Computed values

According to r2SCAN, AcAlTe2 (P2_1/m) has a unit cell volume of 254.4 Å³ and a number of formula units Z of 2.

At the HSE06 level, TiNF (titanium nitride fluoride) (P4/nmm) shows a unit cell volume of 73.74 Å³ and a number of formula units Z of 2.

At the r2SCAN level, Li5HO2 (Imm2) shows a unit cell volume of 145.8 Å³ and a number of formula units Z of 2.

At the MACE-MPA-0 (machine-learned potential) level, Pb4HgS5 (I4) shows a unit cell volume (20 atoms) of 525.8 Å³.